Calculated properties

* Al₂SeSCl₂ (space group Pm): HSE06+D3 incompressibility 21 GPa
* CsSrSi2NH6F22 (space group P1): r2SCAN meta-GGA incompressibility 16 GPa
* ErAgTe2 (space group P-421m): r²SCAN+rVV10 incompressibility 50 GPa
* ZnCu₂Si (space group R3̄m): r2SCAN meta-GGA incompressibility 133 GPa